We ran r2SCAN+rVV10 on MnNa6Se4 [P63mc] and found that its 50 K vibrational entropy is 55 J/(mol K), its 100 K vibrational entropy is 158 J/(mol K), its 200 K vibrational entropy is 316 J/(mol K), its 298 K vibrational entropy is 418 J/(mol K), its 600 K vibrational entropy is 605 J/(mol K) and its 1000 K vibrational entropy is 745 J/(mol K).

We ran r²SCAN on CsNaHfO3 [Cmcm] and found that its molar heat capacity at constant volume at 50 K is 36.6 J/(mol K), its molar heat capacity at constant volume at 100 K is 71.4 J/(mol K), its molar heat capacity at constant volume at 200 K is 108.6 J/(mol K), its molar heat capacity at constant volume at 298 K is 125.4 J/(mol K), its molar heat capacity at constant volume at 600 K is 142.2 J/(mol K) and its molar heat capacity at constant volume at 1000 K is 147.0 J/(mol K).

We ran PET-OMAD-S (machine-learned potential) on Ge3SnO8 [C2/m] and found that its lowest optical phonon frequency at Γ (imaginary shown as negative) is 136.8 1/cm, its directionally averaged linear coefficient of thermal expansion (CTE) at 300 K is 5.470 10⁻⁶/K, its Grüneisen parameter at 300 K is 1.144, its heat capacity at constant pressure (300 K) is 215.6 J/(mol K) and its standard entropy at 298.15 K is 185.0 J/(mol K).

Experiment gives Pt3In (Pm-3m) a Sommerfeld coefficient of 8.28 mJ/(mol K²) (Cu3Au type) and a density of 18.33 g/cm³ (yixunite). When L12 Pt3In [Pm-3m] is calculated with r²SCAN, the E_above_hull is 0.0 meV atom⁻¹, the atomisation energy per atom is 5.29 eV/atom, the density of states at the Fermi level is 0.78 per eV per atom, the γ_bare is 7.32 mJ/(mol K²), the ρ_calc is 17.97 g/cc and the DFT+SOC formation energy is -0.402 eV/atom.

When Pd2La2Ge [Immm] is calculated with r²SCAN, the E_above_hull is 38 meV atom⁻¹, the atomisation energy per atom is 4.90 eV/atom, the density of states at the Fermi level is 0.26 per eV per atom, the γ_bare is 3.10 mJ/(mol K²) and the ρ_calc is 8.23 g/cc.

We ran r²SCAN on Mg4Sc [I4/mmm] and found that its E_above_hull is 4 meV atom⁻¹, its atomisation energy per atom is 2.20 eV/atom, its density of states at the Fermi level is 0.50 per eV per atom, its γ_bare is 5.95 mJ/(mol K²) and its ρ_calc is 2.06 g/cc.

We ran r²SCAN on Ca3Sr2Si4 [P21/c] and found that its E_above_hull is 39 meV atom⁻¹, its atomisation energy per atom is 3.70 eV/atom, its density of states at the Fermi level is 0.76 per eV per atom, its γ_bare is 16.02 mJ/(mol K²) and its ρ_calc is 2.75 g/cc.

When CuCdCl4·4H2O [P-1] is calculated with r2SCAN+rVV10, the molar heat capacity at constant volume at 50 K is 74 J/(mol K), the molar heat capacity at constant volume at 100 K is 155 J/(mol K), the molar heat capacity at constant volume at 200 K is 234 J/(mol K), the molar heat capacity at constant volume at 298 K is 275 J/(mol K), the molar heat capacity at constant volume at 600 K is 335 J/(mol K) and the molar heat capacity at constant volume at 1000 K is 373 J/(mol K).

We ran r²SCAN on YMgAlS4 [Imma] and found that its molar heat capacity at constant volume at 50 K is 28.7 J/(mol K), its molar heat capacity at constant volume at 100 K is 81.9 J/(mol K), its molar heat capacity at constant volume at 200 K is 137.2 J/(mol K), its molar heat capacity at constant volume at 298 K is 155.4 J/(mol K), its molar heat capacity at constant volume at 600 K is 169.4 J/(mol K) and its molar heat capacity at constant volume at 1000 K is 172.9 J/(mol K).

When Nb4TiB6 [Cmmm] is calculated with r²SCAN, the E_above_hull is 14 meV atom⁻¹, the atomisation energy per atom is 7.05 eV/atom, the density of states at the Fermi level is 0.20 per eV per atom, the γ_bare is 5.2 mJ/(mol K²) and the ρ_calc is 6.87 g/cc.

When In9Pt4Sc11 [Cmmm] is calculated with r²SCAN, the E_above_hull is 0.0 meV atom⁻¹, the atomisation energy per atom is 4.56 eV/atom, the density of states at the Fermi level is 0.40 per eV per atom, the γ_bare is 22.8 mJ/(mol K²), the ρ_calc is 7.62 g/cc and the DFT+SOC formation energy is -0.866 eV/atom.

We ran r2SCAN+rVV10 on BiSc4Sb2Te [P2/m] and found that its E_above_hull is 12 meV atom⁻¹, its atomisation energy per atom is 4.57 eV/atom, its density of states at the Fermi level is 0.30 per eV per atom, its γ_bare is 5.60 mJ/(mol K²), its ρ_calc is 6.18 g/cc and its DFT+SOC formation energy is -1.128 eV/atom.

We ran r²SCAN on ZnTi2N MAX phase and found that its molar heat capacity at constant volume at 50 K is 14.4 J/(mol K), its molar heat capacity at constant volume at 100 K is 38.0 J/(mol K), its molar heat capacity at constant volume at 200 K is 67.6 J/(mol K), its molar heat capacity at constant volume at 298 K is 81.2 J/(mol K), its molar heat capacity at constant volume at 600 K is 94.0 J/(mol K) and its molar heat capacity at constant volume at 1000 K is 97.6 J/(mol K).

We ran r²SCAN on KAuN4O12 [P21/c] and found that its molar heat capacity at constant volume at 50 K is 104 J/(mol K), its molar heat capacity at constant volume at 100 K is 171 J/(mol K), its molar heat capacity at constant volume at 200 K is 234 J/(mol K), its molar heat capacity at constant volume at 298 K is 281 J/(mol K), its molar heat capacity at constant volume at 600 K is 371 J/(mol K) and its molar heat capacity at constant volume at 1000 K is 414 J/(mol K).

We ran r²SCAN on Ni4Li3Ge4 [I-43m] and found that its E_above_hull is 33 meV atom⁻¹, its atomisation energy per atom is 3.85 eV/atom, its density of states at the Fermi level is 0.36 per eV per atom, its γ_bare is 9.3 mJ/(mol K²) and its ρ_calc is 5.22 g/cc.

We ran PBEsol+DMFT on CrIrTe [Cmcm] and found that its electronic specific-heat coefficient γ is 3.435 mJ/(mol K²).